Crystal & Space group & Method & Result \\
\hline
Gd2Al3Ge4 & Cmce & PBE+U & unit cell volume (36 atoms) 716.4 Å³ \\
TiNbNi2Zn2 & P-3m1 & DFT (PBEsol) & unit cell volume 78.82 Å³; number of formula units Z 1 \\
dimolybdenum boride & P-31m & PET-MAD-S 1.6 (machine-learned potential) & unit cell volume (9 atoms) 118.0 Å³; volume per atom 13.11 Å³ \\
TaWC2 & P4/mmm & r2SCAN meta-GGA & unit cell volume (4 atoms) 42.99 Å³ \\
ZrRh & Cmcm & DFT (PBEsol) & unit cell volume 140.6 Å³; number of formula units Z 4 \\
TiSi2-type titanium digermanide & - & AM05 & unit cell volume (24 atoms) 374.1 Å³; volume per atom 15.59 Å³ \\
C5H12ClN & P21/c & r2SCAN+rVV10 & unit cell volume 664.2 Å³; number of formula units Z 4 \\
K3MnCl5 & I4/mcm & DFT (PBEsol) & unit cell volume (36 atoms) 989.1 Å³ \\